DFT results

crystal & theory & remark & result \\
\hline
In0.25Ga0.75As0.1875Sb0.8125/Ga0.4375Al0.5625Sb heterojunction grown on GaSb(001) & HSE06 + SOC & - & conduction band offset Ec(second layer) − Ec(first layer) 0.698 eV; valence band offset Ev(first layer) − Ev(second layer) 0.199 eV; computed Eg(first layer) 0.335 eV; computed Eg(second layer) 1.23 eV \\
gallium arsenide/In0.4375Al0.125Ga0.4375P heterojunction grown on GaAs(110) & HSE06 + SOC & - & conduction band offset Ec(second layer) − Ec(first layer) 0.279 eV; valence band offset Ev(first layer) − Ev(second layer) 0.537 eV; computed Eg(first layer) 1.30 eV; computed Eg(second layer) 2.12 eV \\
lanthanum gallate/sodium tantalate heterojunction grown on SrTiO3(001) & a dielectric-dependent hybrid + SOC & this method failed a lab check: barrier for electrons & conduction band offset Ec(second layer) − Ec(first layer) -1.54 eV \\
β-Al1.5Ga0.5O3/β-AlGaO3 on β-Al1.5Ga0.5O3(001) & a dielectric-dependent hybrid + SOC & - & conduction band offset Ec(second layer) − Ec(first layer) -0.403 eV; computed Eg(first layer) 7.041 eV; computed Eg(second layer) 6.473 eV \\
lanthanum aluminate/CaGe0.25Sn0.75O3 heterojunction grown on LaAlO3(001) & a dielectric-dependent hybrid + SOC & this method failed a lab check: barrier for electrons & conduction band offset Ec(second layer) − Ec(first layer) -0.947 eV \\
Pb0.5Ba0.5HfO3/Sr0.5Pb0.5Zr0.75Sn0.25O3 heterojunction grown on LaScO3(001) & a dielectric-dependent hybrid + SOC & this method failed a lab check: barrier for electrons & conduction band offset Ec(second layer) − Ec(first layer) 0.576 eV \\
Ga0.5625In0.4375As/Al0.3125In0.6875As heterojunction grown on InP(110) & HSE06 + SOC & - & conduction band offset Ec(second layer) − Ec(first layer) 0.332 eV; valence band offset Ev(first layer) − Ev(second layer) 0.091 eV; computed Eg(first layer) 0.601 eV; computed Eg(second layer) 1.024 eV \\
AgSbO3/BiAl0.25Sc0.75O3 on AgSbO3(001) & a dielectric-dependent hybrid + SOC & this method failed a lab check: barrier for electrons & conduction band offset Ec(second layer) − Ec(first layer) 2.583 eV \\
Al0.9375In0.0625Sb/In0.75Al0.25As0.9375Sb0.0625 heterojunction grown on In0.875Ga0.125As(001) & HSE06 + SOC & - & conduction band offset Ec(second layer) − Ec(first layer) -0.962 eV; valence band offset Ev(first layer) − Ev(second layer) 0.385 eV; computed Eg(first layer) 1.280 eV; computed Eg(second layer) 0.703 eV \\
GaSb0.875P0.125/indium phosphide heterojunction grown on InP(001) & HSE06 + SOC & - & conduction band offset Ec(second layer) − Ec(first layer) -0.502 eV; valence band offset Ev(first layer) − Ev(second layer) 1.112 eV; computed Eg(first layer) 0.773 eV; computed Eg(second layer) 1.384 eV \\
silver tantalate/silver niobate heterojunction grown on AgNbO3(001) & a dielectric-dependent hybrid + SOC & this method failed a lab check: barrier for electrons & conduction band offset Ec(second layer) − Ec(first layer) -0.823 eV \\
ZnTe0.375Se0.625/In0.5625Al0.4375As0.875P0.125 heterojunction grown on InP(110) & HSE06 + SOC & this method failed a lab check: barrier for electrons & conduction band offset Ec(second layer) − Ec(first layer) -0.151 eV \\